Computed values

At the DFT-r2SCAN level, trigonal Y2Rh12Si7 (P-3) shows a distance to the convex hull of 0.0 meV per atom, a cohesion energy of 6.08 eV/atom, a N(E_F) of 0.30 per eV per atom, a band-structure Sommerfeld coefficient γ_band of 14.7 mJ/(mol K²) and a theoretical density of 8.63 g/cm3. According to DFT-PBEsol, cubic ZrCu2In (Fm-3m) (at 2 GPa) has a frequency of the lowest Γ-point optical mode (negative values denote imaginary frequencies) of 141.4 cm^-1, a directionally averaged linear coefficient of thermal expansion (CTE) at 300 K of 11.30 ppm/°C, a Grüneisen γ(300 K) of 1.896, an isobaric heat capacity C_p at T = 300 K of 98.36 J/(mol K) and an entropy at 298.15 K of 146.84 J/(mol K). According to DFT-r2SCAN, orthorhombic Y3AgZn (Cmcm) has a distance to the convex hull of 26 meV per atom, a cohesion energy of 3.61 eV/atom, a N(E_F) of 0.74 per eV per atom, a band-structure Sommerfeld coefficient γ_band of 8.65 mJ/(mol K²) and a theoretical density of 5.75 g/cm3. At the DFT-r2SCAN level, monoclinic Ga7Al3 (C2/m) shows a distance to the convex hull of 124 meV per atom, a cohesion energy of 2.94 eV/atom, a N(E_F) of 0.36 per eV per atom, a band-structure Sommerfeld coefficient γ_band of 8.6 mJ/(mol K²) and a theoretical density of 5.54 g/cm3. At the DFT-r2SCAN level, tetragonal AuSn3P2 (I4/mmm) shows a distance to the convex hull of 61 meV per atom, a cohesion energy of 3.35 eV/atom, a N(E_F) of 0.40 per eV per atom, a band-structure Sommerfeld coefficient γ_band of 5.64 mJ/(mol K²), a theoretical density of 7.76 g/cm3 and a formation energy with SOC of -0.020 eV/atom. According to PET-OMAD-S (machine-learned potential), Mg4GeSn (R-3m) has an entropy at 298.15 K of 198.78 J/(mol K). According to PBEsol+DMFT at 600 K with a fixed double counting, paramagnetic, H-phase Ti2AlN has a calculated paramagnetic-phase band gap from dynamical mean-field theory of 0.0 eV, a mass renormalisation factor within DMFT of 1.20, a Sommerfeld coefficient γ per formula unit from DMFT of 5.2 mJ/(mol K²), a largest DMFT instantaneous local moment m_inst along the spin quantisation axis of 1.55 Bohr magnetons and a largest persistent on-site moment along one axis in the paramagnetic DMFT solution of 0.10 Bohr magnetons. When Ti2AlN (P63/mmc) is measured, the band gap is 0 eV (MAX phase, a metal, no gap) and the Sommerfeld coefficient is 5.92 mJ/(mol K²) (MAX phase, low-temperature heat capacity). At the DFT-r2SCAN level, tetragonal Mg3Pd12Pt (P4/mmm) shows a distance to the convex hull of 24 meV per atom, a cohesion energy of 4.11 eV/atom, a N(E_F) of 1.18 per eV per atom, a band-structure Sommerfeld coefficient γ_band of 44.3 mJ/(mol K²), a theoretical density of 10.61 g/cm3 and a formation energy with SOC of -0.357 eV/atom. According to r2SCAN, harmonic, tetragonal NaPt4Ge2 (P42/mnm) has a r²SCAN-calculated S_vib at 298 K of 273.7 J/(mol K), a r2SCAN maximum zone-center phonon frequency without the nonanalytic correction of 238 cm^-1, a r2SCAN most negative phonon frequency (0 if no imaginary modes) of 0 cm^-1, a min ω_opt(Γ) (r2SCAN, < 0 if imaginary) of 61 cm^-1, a r²SCAN mean phonon frequency of 134 cm^-1 and a r2SCAN-calculated energy of zero-point motion of 25.0 meV per atom. At the r2SCAN+rVV10 level, rhombohedral Sr5Ca3Te8 (R-3m) shows a heat capacity C_v at 50 K of 198 J/(mol K), a heat capacity C_v at 100 K of 323 J/(mol K), a heat capacity C_v at 200 K of 378 J/(mol K), a heat capacity C_v at 298 K of 389 J/(mol K), a heat capacity C_v at 600 K of 397 J/(mol K) and a heat capacity C_v at 1000 K of 398 J/(mol K). At the DFT-r2SCAN level, tetragonal Y2SbAs (P4/mmm) shows a directionally averaged linear coefficient of thermal expansion (CTE) at 300 K of 10.88 ppm/°C, a Grüneisen γ(300 K) of 1.593, an isobaric heat capacity C_p at T = 300 K of 97.44 J/(mol K) and an entropy at 298.15 K of 148.88 J/(mol K). According to DFT-r2SCAN, monoclinic SrBiF7 (P21/m) has a phonon entropy at 50 K of 27.0 J/(mol K), a phonon entropy at 100 K of 77.4 J/(mol K), a phonon entropy at 200 K of 171.0 J/(mol K), a phonon entropy at 298 K of 242.1 J/(mol K), a phonon entropy at 600 K of 386.1 J/(mol K) and a phonon entropy at 1000 K of 497.7 J/(mol K). According to PBEsol+DMFT, rhombohedral Ti2SiN (R-3m) has a linear specific heat coefficient γ of 6.696 mJ/(mol K²). According to DFT-r2SCAN, orthorhombic Sc2Pd5In (Pbam) has a distance to the convex hull of 19 meV per atom, a cohesion energy of 4.73 eV/atom, a N(E_F) of 0.65 per eV per atom, a band-structure Sommerfeld coefficient γ_band of 12.32 mJ/(mol K²) and a theoretical density of 9.25 g/cm3. At the DFT-r2SCAN level, tetragonal SrAu2Ga2 (P4/nmm) shows a heat capacity C_v at 50 K of 64.5 J/(mol K), a heat capacity C_v at 100 K of 101.0 J/(mol K), a heat capacity C_v at 200 K of 118.0 J/(mol K), a heat capacity C_v at 298 K of 121.5 J/(mol K), a heat capacity C_v at 600 K of 124.0 J/(mol K) and a heat capacity C_v at 1000 K of 124.5 J/(mol K). At the PBEsol+DMFT level, the (10-10) surface of Pd2NiSb6 (P-31m) (11.4 Å film) shows a linear specific heat coefficient γ of 13.365 mJ/(mol K²). At the DFT-r2SCAN level, tetragonal Ba2Pd3ZnGa4 (P-4m2) shows a distance to the convex hull of 56 meV per atom, a cohesion energy of 3.53 eV/atom, a N(E_F) of 0.53 per eV per atom, a band-structure Sommerfeld coefficient γ_band of 12.5 mJ/(mol K²) and a theoretical density of 7.26 g/cm3. At the DFT-r2SCAN level, monoclinic Zr2V4Al3N3 (C2/c) shows a cohesion energy of 5.68 eV/atom, a N(E_F) of 0.51 per eV per atom, a band-structure Sommerfeld coefficient γ_band of 14.4 mJ/(mol K²) and a theoretical density of 5.48 g/cm3. At the DFT-r2SCAN level, tetragonal Ti6IrCu (I4/mmm) shows a distance to the convex hull of 44 meV per atom, a cohesion energy of 5.20 eV/atom, a N(E_F) of 0.97 per eV per atom, a band-structure Sommerfeld coefficient γ_band of 18.32 mJ/(mol K²), a theoretical density of 7.16 g/cm3 and a formation energy with SOC of -0.307 eV/atom. According to DFT-r2SCAN, orthorhombic LaMgNiCd (Cmc21) has a distance to the convex hull of 4 meV per atom, a cohesion energy of 3.15 eV/atom, a N(E_F) of 0.53 per eV per atom, a band-structure Sommerfeld coefficient γ_band of 5.04 mJ/(mol K²) and a theoretical density of 6.37 g/cm3. According to DFT-r2SCAN, CaIn (I4/mmm) has a phonon entropy at 50 K of 13.0 J/(mol K), a phonon entropy at 100 K of 35.0 J/(mol K), a phonon entropy at 200 K of 65.2 J/(mol K), a phonon entropy at 298 K of 84.2 J/(mol K), a phonon entropy at 600 K of 118.6 J/(mol K) and a phonon entropy at 1000 K of 143.8 J/(mol K). At the PBEsol+DMFT level, trigonal Cu2TiAs2 (P-3m1) shows a linear specific heat coefficient γ of 3.675 mJ/(mol K²). According to PBEsol+DMFT, tetragonal BaFeSi3 (I4mm) has a linear specific heat coefficient γ of 9.115 mJ/(mol K²). At the DFT-r2SCAN level, monoclinic CuSi2P3 (Cc) shows a heat capacity C_v at 50 K of 18.0 J/(mol K), a heat capacity C_v at 100 K of 51.6 J/(mol K), a heat capacity C_v at 200 K of 100.2 J/(mol K), a heat capacity C_v at 298 K of 122.4 J/(mol K), a heat capacity C_v at 600 K of 142.2 J/(mol K) and a heat capacity C_v at 1000 K of 147.0 J/(mol K).